{"formula": "Al₂In₂NAs₃", "sg": "#8", "xc": "r²SCAN", "volume of the conventional unit cell (16 atoms) [Å³]": 346.0}
{"formula": "Al₂CuPt", "sg": "#156", "xc": "PET-MAD-S 1.6 (machine-learned potential)", "volume of the conventional unit cell [Å³]": 58.07, "number of formula units Z": 1}
{"formula": "MnCuTlS₂", "sg": "#66", "xc": "r²SCAN", "volume of the conventional unit cell (20 atoms) [Å³]": 411.0, "volume per atom [Å³]": 20.55}
{"formula": "TaRbSI₃Cl", "sg": "#1", "xc": "PBEsol", "volume of the conventional unit cell [Å³]": 248.8, "number of formula units Z": 1}
{"formula": "Ir2Pd2CoNi3Si4", "sg": "Pmm2", "xc": "PBEsol", "volume of the conventional unit cell (Z = 1) [Å³]": 146.7}
{"formula": "MoSeTe", "sg": "#186", "xc": "LDA", "volume of the conventional unit cell [Å³]": 132.3, "number of atoms in the cell": 6}
{"formula": "AlWTi₂", "sg": "#123", "xc": "r2SCAN+rVV10", "volume of the conventional unit cell (Z = 1) [Å³]": 63.96}
{"formula": "barium hexafluoroiridate(IV)", "sg": "#166", "xc": "PBEsol", "volume of the conventional unit cell (hexagonal axes, Z = 3) [Å³]": 348.5}
{"formula": "RuMoN2", "sg": "P-3m1", "xc": "PBEsol", "volume of the conventional unit cell (4 atoms) [Å³]": 38.61}
{"formula": "Mg₄Rb₃CsP₄", "sg": "#107", "xc": "PBEsol", "volume of the conventional unit cell [Å³]": 641.9, "number of atoms in the cell": 24}
{"formula": "SrSiO3", "sg": "R-3m", "xc": "PBEsol", "volume of the conventional unit cell (hexagonal axes) [Å³]": 482.6, "number of atoms in the cell": 45, "volume per atom [Å³]": 10.72}
{"formula": "GaHg₂CuS₄", "sg": "#82", "xc": "HSE06", "volume of the conventional unit cell (16 atoms) [Å³]": 354.7, "volume per atom [Å³]": 22.17}
{"formula": "YIn3O6", "sg": "P31m", "xc": "r²SCAN", "volume of the conventional unit cell (30 atoms) [Å³]": 407.7}
{"formula": "Pd₃Au₄Fe₂", "sg": "#12", "xc": "PBEsol", "volume of the conventional unit cell (Z = 2) [Å³]": 271.9}
{"formula": "MgCs₄AsP", "sg": "#160", "xc": "WC", "volume of the conventional unit cell (hexagonal axes, Z = 3) [Å³]": 922.3}
{"formula": "CuAu-ordered Ga₂PAs", "sg": "#115", "xc": "PET-OMat-S+D3(BJ) (machine-learned potential)", "volume of the conventional unit cell [Å³]": 86.04, "number of formula units Z": 1}
{"formula": "Li₃Cr₂P₂O₈F₂", "sg": "#2", "xc": "r2SCAN+U", "volume of the conventional unit cell [Å³]": 180.2, "number of atoms in the cell": 17, "volume per atom [Å³]": 10.60}
{"formula": "V₂SrB₂O₇", "sg": "#155", "xc": "PBE+U", "volume of the conventional unit cell (hexagonal axes, Z = 3) [Å³]": 577.4, "volume per atom [Å³]": 16.04}
{"formula": "SnS2", "sg": "Ibam", "xc": "r2SCAN+rVV10", "volume of the conventional unit cell [Å³]": 348.2, "number of atoms in the cell": 12}
{"formula": "Au₆MgBa₂Si", "sg": "#166", "xc": "SevenNet-0 (machine-learned potential)", "volume of the conventional unit cell (hexagonal axes, Z = 3) [Å³]": 766.9, "volume per atom [Å³]": 25.56}
{"formula": "GaNbHf₂", "sg": "#123", "xc": "LDA", "volume of the conventional unit cell [Å³]": 71.99, "number of formula units Z": 1}
{"formula": "Mn₂SeTe", "sg": "#187", "xc": "PET-OMat-S (machine-learned potential)", "volume of the conventional unit cell [Å³]": 84.80, "number of formula units Z": 1, "volume per atom [Å³]": 21.20}
{"formula": "Tl₂MgSiSe₄", "sg": "#121", "xc": "PBEsol", "volume of the conventional unit cell (Z = 2) [Å³]": 409.8, "volume per atom [Å³]": 25.61}
{"formula": "Au₃Pd₂Mn₂", "sg": "#12", "xc": "r²SCAN", "volume of the conventional unit cell (14 atoms) [Å³]": 224.4}